1. tetragonal Be2SiO4 (space group I-42d, no. 122): r2SCAN meta-GGA absolute ratio of negative- to positive-Grüneisen mode contributions to thermal expansion at 300 K, calculated with r²SCAN 1 %, direction-averaged CLTE at 300 K (full QHA with r2SCAN) 3.9 ×10⁻⁶ K⁻¹; vs experiment: Be2SiO4 (phenacite, R-3): linear thermal expansion coefficient = 6.39 10⁻⁶/K
2. rhombohedral BeHfO3 (space group R-3c, no. 167): r2SCAN meta-GGA absolute ratio of negative- to positive-Grüneisen mode contributions to thermal expansion at 300 K, calculated with r²SCAN 13 %, direction-averaged CLTE at 300 K (full QHA with r2SCAN) 2.7 ×10⁻⁶ K⁻¹
3. orthorhombic ScPdZn (space group Cmcm, no. 63): r2SCAN meta-GGA absolute ratio of negative- to positive-Grüneisen mode contributions to thermal expansion at 300 K, calculated with r²SCAN 1 %, direction-averaged CLTE at 300 K (full QHA with r2SCAN) 12.7 ×10⁻⁶ K⁻¹, mean linear CTE mismatch with 21 × 10⁻⁶/K at 300 K (r2SCAN) 9.1 ×10⁻⁶ K⁻¹
4. Cu2ZnSnSe2S2 (space group Fmm2): r2SCAN meta-GGA absolute ratio of negative- to positive-Grüneisen mode contributions to thermal expansion at 300 K, calculated with r²SCAN 10 %, direction-averaged CLTE at 300 K (full QHA with r2SCAN) 10.3 ×10⁻⁶ K⁻¹, r2SCAN adiabatic barocaloric coefficient dT/dp at 300 K 4.83 K/GPa
5. BCT-ZnO: r2SCAN meta-GGA absolute ratio of negative- to positive-Grüneisen mode contributions to thermal expansion at 300 K, calculated with r²SCAN 40 %, direction-averaged CLTE at 300 K (full QHA with r2SCAN) 3.4 ×10⁻⁶ K⁻¹; vs experiment: ZnO (P63mc): linear thermal expansion coefficient = 4 10⁻⁶/K (average coefficient)